First-principles data

Within r²SCAN+rVV10, monoclinic Ba<sub>2</sub>CeUSe<sub>6</sub> (#14) is found to have a Ba 5p orbital occupancy per atom of 6.0, a barycentre of the filled part of the Ba 5p band referenced to the Fermi energy of -13.55 eV, a Ce 5d orbital occupancy per atom of 1.9, a Ce 4f orbital occupancy per atom of 1.3, a barycentre of the filled part of the Ce 4f band referenced to the Fermi energy of -0.32 eV and a U 6d orbital occupancy per atom of 2.7.
Fe4CoAlSi4 (P4mm) was studied in r2SCAN, where its K<sub>0</sub> equals 249 GPa.
tetragonal Cd<sub>3</sub>HgTl<sub>4</sub>Cl<sub>4</sub> (#121) (+2.4% biaxial strain in the (001) plane) was studied in PBEsol (remark: doubtful), where its density of states within about 0.4 eV of the Fermi energy equals 0.093 states/eV per atom.
Within r²SCAN+rVV10 with HSE06 band edges, a phosphorus-on-indium antisite in monoclinic Ba<sub>3</sub>In<sub>2</sub>P<sub>4</sub> (#15) is found to have a full width at half maximum of the emission band at 300 K for electron capture at charge +2 of 0.39 eV.
orthorhombic Sr<sub>2</sub>PdO<sub>3</sub>(001)/orthorhombic LaOS(110) was studied in r²SCAN+rVV10 with HSE06 band edges, where its valence band offset (Sr<sub>2</sub>PdO<sub>3</sub> relative to LaOS) equals -0.93 eV and its conduction band offset (Sr<sub>2</sub>PdO<sub>3</sub> relative to LaOS) equals -1.41 eV.
Within r2SCAN, monoclinic Pt<sub>3</sub>InGa<sub>2</sub> (#11) is found to have a Pt 5d orbital occupancy per atom of 9.0, a barycentre of the filled part of the Pt 5d band referenced to the Fermi energy of -3.58 eV, an In 5s orbital occupancy per atom of 1.1, a barycentre of the filled part of the In 5s band referenced to the Fermi energy of -5.87 eV, an In 5p orbital occupancy per atom of 1.9 and a barycentre of the filled part of the In 5p band referenced to the Fermi energy of -3.93 eV.
A self-trapped electron in orthorhombic CdBeSe<sub>2</sub> (#33) was studied in r2SCAN (remark: no self-trapped carrier was found), where its trapping energy E<sub>trap</sub> equals 0.00 eV.
Within r²SCAN+rVV10, 51ZrO<sub>2</sub>·28BaO·21TiO<sub>2</sub> glass (remark: a learned potential made the glass) is found to have an average Born effective charge of Ba of 2.82 e, an average Born effective charge of O of -2.46 e, an average Born effective charge of Ti of 4.34 e and an average Born effective charge of Zr of 4.96 e.
cubic MnRu (#221) was studied in r2SCAN, where its K<sub>0</sub> equals 206 GPa.
Within r2SCAN, monoclinic MgAu<sub>5</sub> (#12) is found to have an absorption cross section per unit volume of a small sphere in water from 400 to 700 nm of 28 μm²/μm³ and an absorption cross section per unit volume of a small sphere in water from 700 to 1350 nm of 1.8 μm²/μm³.
A (10-10)-oriented surface of hexagonal ZnS was studied in r²SCAN+rVV10, where its surface energy equals 0.6 J/m².
chalcopyrite CuGaS<sub>2</sub> (#122) was studied in mBJ, where its energy at which optical absorption first reaches 10 per micrometre equals 2.662 eV, its R(589 nm) equals 21.95 %, its refractive index n (λ = 589 nm) equals 2.758, its 589 nm extinction coefficient equals 0.114, its refractive index n (λ = 193 nm) equals 2.510 and its 193 nm extinction coefficient equals 1.669. Experimentally, it has a refractive index of 2.67 (chalcopyrite).
Within r2SCAN, tetragonal Ca<sub>2</sub>Zn<sub>4</sub>InGe<sub>3</sub> (#115) is found to have a CIELAB lightness of 76, a redness (a*) of 1, a CIELAB b* (+ yellow, − blue) of -6 and a C* (CIELAB color) of 6.
Within HSE06, orthorhombic La<sub>3</sub>SbO<sub>7</sub> (#63) is found to have an electronic part of the relative permittivity (ε<sub>el</sub>) of 3.95, an index of refraction (n) of 1.99, a double refraction of 0.029, a sub-gap reflectivity R of 0.109 and an electronic polarizability α<sub>e</sub> of 19.6 Å³ per formula unit.
Within r²SCAN+rVV10, a (10-1)-oriented surface of monoclinic LaSn<sub>3</sub>S<sub>6</sub> (#11) (outermost layer 2 S, subsurface Sn) is found to have a surface energy of 0.3 J/m².
In<sub>16</sub>Ge<sub>19</sub>As<sub>5</sub>Se<sub>60</sub> glass was studied in r²SCAN with HSE06's shift (remark: a learned potential made the glass; this method failed a lab check: Tauc gap, between like materials), where its calculated E<sub>g</sub> (Tauc) equals 1.388 eV.
Within r²SCAN+rVV10, monoclinic Zn<sub>2</sub>V<sub>2</sub>O<sub>7</sub>(110) on triclinic HfZrO<sub>4</sub>(110) [baddeleyite (110)] is found to have an ideal work of separation (W<sub>sep</sub>) of 1.56 J/m², a shortest nearest-neighbour distance across the interface of 1.90 angstrom and an interface dipole of 1.00 eV.
C6H7NO3 (P21/m) was studied in HSE06+D3(BJ), where its calculated E<sub>g</sub> (direct) equals 4.552 eV.
The (010) surface of Zr3Ga (Pmma) was studied in r2SCAN, where its surface energy equals 1.7 J/m².
Within r2SCAN, orthorhombic Co<sub>2</sub>RhNi<sub>3</sub>Mg<sub>6</sub> (#71) is found to have a frequency of the lowest Γ-point optical mode (negative values denote imaginary frequencies) of 83.91 cm^-1.
Within r2SCAN, Ba2Mg4GaSi3 (P-4m2) is found to have a Bader partial charge averaged over Ba sites of 1.19 e, a Bader partial charge averaged over Mg sites of 1.48 e, a Bader partial charge averaged over Ga sites of -1.22 e and a Bader partial charge averaged over Si sites of -2.36 e.
Within r2SCAN, a (10-14)-oriented surface of rhombohedral LiTbSe<sub>2</sub> (#166) (outermost layer LiTbSe<sub>2</sub>, subsurface LiTbSe<sub>2</sub>) is found to have a surface energy of 0.5 J/m².
Within optB88-vdW, tetragonal V<sub>4</sub>Rh<sub>4</sub>Co (#139) (remark: doubtful: it includes the strain energy of another functional's geometry) is found to have a ΔH<sub>f</sub> of -0.3 eV per atom.
Within r2SCAN, tetragonal Zr<sub>2</sub>RhGa<sub>8</sub> (#123) is found to have a principal component of the electric field gradient at the zirconium site of -2.12 ×10²¹ V/m², an electric field gradient asymmetry η at the zirconium nucleus of 0.00, an absolute value of the nuclear quadrupole coupling constant of zirconium of 9.01 MHz, a highest ν<sub>NQR</sub>(Zr) of 2.70 MHz, a principal component of the electric field gradient at the rhodium site of 2.25 ×10²¹ V/m² and an electric field gradient asymmetry η at the rhodium nucleus of 0.00.